kagome-staircase nickel orthovanadate by N12 → unit cell volume 535.8 Å³, number of formula units Z 4
magnesium selenate (Imma, no. 74) by HSE → unit cell volume 866.2 Å³, number of atoms in the cell 72
molybdenum hexafluoride (R-3, no. 148) by r²SCAN+D3(BJ) → unit cell volume (hexagonal axes, 21 atoms) 290.9 Å³
Cd<sub>4</sub>MgSe<sub>8</sub>Zn<sub>3</sub> (P3m1, no. 156) by r²SCAN → unit cell volume 419.2 Å³, number of atoms in the cell 16, volume per atom 26.20 Å³
beta-sodium ferrite by r²SCAN+U → unit cell volume (Z = 4) 217.4 Å³, volume per atom 13.59 Å³
Al<sub>2</sub>O<sub>5</sub>Ra<sub>2</sub> (Ima2, no. 46) by r²SCAN → unit cell volume 525.2 Å³, number of atoms in the cell 36, volume per atom 14.59 Å³
AgLa<sub>2</sub>Rh<sub>3</sub> (R-3m, no. 166) by HSE → unit cell volume (hexagonal axes) 348.3 Å³, number of atoms in the cell 18
KNiSn<sub>3</sub> (I4mm, no. 107) by r²SCAN+rVV10 → unit cell volume 245.4 Å³, number of atoms in the cell 10
LiRuBi2O6 (R3) by HISS (remark: not the ground state) → unit cell volume (hexagonal axes) 376.4 Å³, number of formula units Z 3
BaBi5 (Cmmm) by r²SCAN+rVV10 → unit cell volume 403.1 Å³, number of atoms in the cell 12
FFeK<sub>2</sub>S<sub>2</sub> (P-3m1, no. 164) by r²SCAN → unit cell volume 243.0 Å³, number of formula units Z 2
thallium tin triiodide (Imma, no. 74) by r²SCAN → unit cell volume 886.2 Å³, number of formula units Z 4